Calculations on Na3MnCrS5 (C2/m) with DFT (PBE) yield an energy above competing phases of 12 meV/atom.
Calculations on B2 ruthenium monoaluminide (-3% uniaxial strain along [001]) with DFT-LDA yield a density of states within about 0.2 eV of the Fermi level of 0.747 states/eV per atom, a mean Fermi velocity of 5.802 10⁵ m/s, an energy relative to the unstrained cell of 9.655 meV/atom and a uniaxial stress, positive in tension of -8.127 GPa.